Al6Sn5 (R-3c, #167)
functional: r2SCAN+rVV10
formation enthalpy: 0.15 eV per atom

LaS/InP (100)
functional: r2SCAN
interfacial energy per unit area (γ_int): 0.14 J m-2

CdZn2HgSeTe3 (Cm), +2% biaxial strain in the (001) plane
functional: LDA
lowest optical phonon frequency at Γ (imaginary shown as negative): 29.84 1/cm

NiIrF6 (P-31c, #163)
functional: r2SCAN+U
n(Ni 3d) per atom summed over filled states: 8.1
barycentre of the filled part of the Ni 3d band referenced to the valence band edge Ev: -3.19 eV
n(Ir 5d) per atom summed over filled states: 6.4
barycentre of the filled part of the Ir 5d band referenced to the valence band edge Ev: -3.21 eV
n(F 2p) per atom summed over filled states: 5.6
barycentre of the filled part of the F 2p band referenced to the valence band edge Ev: -4.78 eV

Ta5S8 (P63/mmc, #194)
functional: r2SCAN
density of states at the Fermi level with spin-orbit coupling: 0.32 per eV per atom
cohesive energy including spin-orbit coupling: 5.93 eV per atom

AgCrSe2 (R-3m, #166)
functional: r2SCAN shifted to the HSE06 gap
refractive index in the long-wavelength limit: 3.55
high-frequency dielectric constant: 12.6
refractive index n (λ = 589 nm): 3.68
birefringence Δn at long wavelengths: 0.307
birefringence (λ = 589 nm): 0.418
photon energy hν at the 1 per micron onset of direct absorption: 1.54 eV

C14H14IN3O2 (P-1, #2)
functional: r2SCAN+rVV10
average Bader charge of C: 0.19 e
average Bader charge of O: -1.14 e
average Bader charge of N: -0.52 e
average Bader charge of I: 0.32 e

Cs3Hg2NiF9 (P-3m1, #164)
functional: r2SCAN+U
mean atomic volume: 17.4 A^3/atom

MgCdSeS (P3m1, #156)
functional: r2SCAN+rVV10 and r2SCAN
elastic modulus c11: 80.0 GPa
elastic modulus c12: 48.7 GPa
elastic modulus c13: 41.7 GPa
elastic modulus c33: 87.3 GPa
elastic modulus c44: 14.1 GPa
elastic modulus c14: -0.7 GPa

SrSi/SiGe (110)
functional: r2SCAN with HSE06 band edges
electron barrier height: 0.638 eV
hole barrier height: 0.397 eV

K3PtH5 (P4/mbm, #127)
functional: r2SCAN + SOC
hole-band spin splitting: 0.00 meV
linear spin-splitting coefficient for holes: 0.00 eV Å
spin-orbit-induced spin splitting in the conduction band: 0.00 meV
linear spin-splitting coefficient of the conduction band: 0.00 eV Å

Cs2SeF2Cl4 (I4/mmm, #139)
functional: TASK
calculated widest band gap in the vicinity of the Fermi level: 3.183 eV
calculated E_gap (HOMO-LUMO): 3.183 eV

Cd3Hg2S3Se2 (R3m, #160)
functional: PET-OMat-S (machine-learned potential)
bulk modulus B0: 48 GPa

YIrCuSi2 (I-4m2)
functional: r2SCAN
mean atomic volume: 16.1 A^3/atom

LaScZnIn (P42/mmc)
functional: PBEsol+SOC
D(E) averaged from about 0.4 eV below to about 0.4 eV above EF: 0.932 states/eV per atom

NbIrP (P-62m)
functional: r2SCAN
G: 103 GPa
E: 271 GPa
lateral contraction ratio ν: 0.32
volumetric mass density: 12.1 g/cm^3
bulk modulus: 251 GPa
universal elastic anisotropy index: 0.13